Computed values

r2SCAN with HSE06 band edges gives a rhodium germanide/gallium arsenide (001) Schottky junction (remark: this method failed a lab check: a barrier's change between two contacts on one III–V crystal; this method failed a lab check: a barrier's change between two nitrides or other such compounds on Si or Ge) an electron barrier of 0.73 eV and a hole barrier of 0.50 eV.

r2SCAN gives BaAgSi in Immm a mean Bader charge (Ba) of 1.27 e, a mean Bader charge (Ag) of -0.62 e and a mean Bader charge (Si) of -0.65 e.